Computed values

formula; space group; functional; directionally averaged linear coefficient of thermal expansion (CTE) at 300 K [10⁻⁶/K]; macroscopic Grüneisen parameter at 300 K; isobaric heat capacity at 300 K [J/(mol K)]; standard entropy at 298.15 K [J/(mol K)]
RuPdAl2; No. 123; r2SCAN; 8.661; 1.916; 90.96; 101.36